DFT results

[PBEsol+DMFT at 600 K with U = 4.7 eV] vanadium tetrachloride (P2/m), u: 4.7, double counting: following, kelvin: 600: magnetic-ion character at the poorer band edge in DMFT, set to 0 if gapless or if a wide band determines the gap = 74 %
[PBEsol] rubidium hexafluoronickelate(IV) (Fm-3m): calculated direct gap Eg,dir = 1.615 eV
[SCAN] Li₃Au (Fm-3m), uniaxial [001] strain of +3%, laterally clamped: density of states within about 0.2 eV of the Fermi energy = 0.295 states/eV per atom, mean carrier speed at the Fermi energy = 7.840 10⁵ m/s, energy difference ΔE with respect to the unstrained lattice = 1.845 meV per atom, σ_uniaxial (tensile > 0) = 1.236 GPa
[LDA] rhombohedral aluminum carbide, +0.8% uniaxial deformation along [0001]: energy difference ΔE with respect to the unstrained lattice = 0.786 meV per atom, σ_uniaxial (tensile > 0) = 2.924 GPa
[PBE] FeOCl·H2O (P21): heat of formation = -1.03 eV/atom
[PET-OMat-S (machine-learned potential)] Na₄ClF₃ (Pm-3m) (remark: doubtful: the cell and its end members may not have kept one structure): enthalpy of mixing ΔH_mix from the Fm-3m end members NaCl and NaF = 112.4 meV per atom
[r²SCAN] Li₂ZnGe₃ (P3m1): heat of formation = -0.22 eV/atom
[PBE+rVV10L] α-MoB2 (P6/mmm): density of states within about 0.2 eV of the Fermi energy = 0.497 states/eV per atom, mean carrier speed at the Fermi energy = 6.427 10⁵ m/s, direction-averaged Drude plasma frequency = 8.167 eV, ħω_p,ab = 7.852 eV, free-carrier plasma energy in the c direction = 8.763 eV, directionally averaged resistivity–mean free path product = 5.221 10⁻¹⁶ Ω m²
[PBE] sodium fluoroborate (I4₁/amd): crystal density = 2.44 g cm⁻³, E_compound − E_competing phases = 12 meV per atom, crystal binding energy relative to isolated atoms = 4.93 eV/atom [expt.: NaBF4 (orthorhombic, Cmcm): density 2.47 g/cm³]
[r²SCAN] LaMg2ZnN3 (P63/mmc): total magnetic moment per atom = 0.00 μB/atom
[r²SCAN] palmierite-type barium orthovanadate: hole self-trapping energy = 0.67 eV, position of the hole polaron level relative to the valence band edge = 2.06 eV
[PBEsol] AlNbC₂ (R-3m): heat of formation = -0.09 eV/atom